Calculated properties

Task: estimate the DFT-PBE result for YSc2AlN4 (I4/mmm).
Answer: volume of the conventional unit cell 188.3 Å³ and number of formula units Z 2

Task: estimate the DFT-r2SCAN result for Ta6O (C2/m).
Answer: volume of the conventional unit cell (Z = 4) 458.1 Å³ and volume per atom 16.36 Å³

Task: estimate the DFT-r2SCAN result for ScCr2 (I4122).
Answer: unit cell volume (Z = 4) 216.5 Å³ and volume per atom 18.04 Å³

Task: estimate the DFT-PBEsol result for ordered MgSe0.5Te0.5 (P-4m2).
Answer: conventional cell volume (4 atoms) 118.2 Å³

Q: What does DFT-r2SCAN give for Hf3GeN (Cmcm)?
A: The volume of the unit cell is 321.6 Å³, the number of formula units Z is 4 and the volume per atom is 16.08 Å³.

Task: estimate the DFT-r2SCAN result for Cd3Mg3S4Te2 (P3m1).
Answer: unit cell volume (Z = 1) 327.7 Å³

Task: estimate the r²SCAN+D3(BJ) result for Hf2TiSe3S3 (P1).
Answer: unit cell volume 205.2 Å³ and number of atoms in the cell 9

Task: estimate the DFT-r2SCAN result for TaIr2 (I4_1/amd).
Answer: unit-cell volume 364.8 Å³ and number of formula units Z 8

Task: estimate the DFT-PBEsol result for antiperovskite La3InO (Pm-3m).
Answer: unit-cell volume 125.8 Å³, number of formula units Z 1 and volume per atom 25.16 Å³

Q: What does DFT-PBEsol give for SrPbSn2O6 (I-42m)?
A: The unit cell volume (20 atoms) is 267.3 Å³.

Task: estimate the rev-vdW-DF2 result for CsCl-type ScAl.
Answer: unit-cell volume 38.17 Å³ and number of atoms in the cell 2

Q: What does DFT-r2SCAN give for Hf2ZrIrAu2Al3 (Amm2)?
A: The unit cell volume (Z = 2) is 321.9 Å³.

Task: estimate the DFT-r2SCAN result for WMo2Al (Ama2).
Answer: unit cell volume (Z = 4) 243.8 Å³ and volume per atom 15.24 Å³

Task: estimate the DFT-r2SCAN result for BeMg4S5 (I-4m2).
Answer: cell volume V (Z = 2) 417.4 Å³

Q: What does PET-OMat-S (machine-learned potential) give for CoPtSi2 (Pmc21)?
A: The unit cell volume (8 atoms) is 107.6 Å³ and the volume per atom is 13.46 Å³.

Q: What does DFT-PBE give for CaPd3O4 (Pm-3n)?
A: The unit-cell volume (16 atoms) is 196.8 Å³.

Task: estimate the MACE-MPA-0 (machine-learned potential) result for In2GaAlSe6 (Cm).
Answer: conventional cell volume 508.7 Å³ and number of formula units Z 2

Task: estimate the r²SCAN+rVV10 result for Mg3MnO4 (Pmn21).
Answer: unit cell volume 193.1 Å³ and number of atoms in the cell 16

Task: estimate the DFT-PBEsol result for YRu (Pm-3m).
Answer: conventional cell volume (Z = 1) 37.79 Å³

Q: What does optB86b-vdW give for TiGeO3 (R-3)?
A: The conventional cell volume (hexagonal axes, Z = 6) is 420.9 Å³.

Task: estimate the DFT-r2SCAN result for Ba3IrO6 (P63/mmc).
Answer: unit cell volume 360.2 Å³ and number of atoms in the cell 20

Task: estimate the DFT-PBEsol result for Sr2PdAuZn2 (Pmc2_1).
Answer: unit cell volume (12 atoms) 265.9 Å³

Q: What does PET-OMat-S (machine-learned potential) give for VPt5 (P4/mmm)?
A: The conventional cell volume (Z = 1) is 91.06 Å³.

Q: What does DFT-r2SCAN give for Ca2Co4B4ON (Cmmm)?
A: The cell volume is 245.6 Å³ and the number of atoms in the cell is 24.